First-principles data

3C-SiC [F-43m], face: (1 0 0)
functional: r2SCAN+rVV10
E_surf of the energetically most favourable (100) termination: 3.42 J/m²